CuTi3V2(PO4)6 (P1, no. 1) / r2SCAN+U / elastic stiffness C11 207 GPa / elastic stiffness C12 107 GPa / elastic stiffness C13 82.4 GPa / elastic stiffness C22 197 GPa / elastic stiffness C23 109 GPa / elastic stiffness C33 221 GPa
Sr3MgAu3 (C2/m) / r²SCAN / elastic stiffness C11 44.5 GPa / elastic stiffness C12 35.0 GPa / elastic stiffness C13 30.2 GPa / elastic stiffness C22 69.3 GPa / elastic stiffness C23 32.0 GPa / elastic stiffness C33 64.4 GPa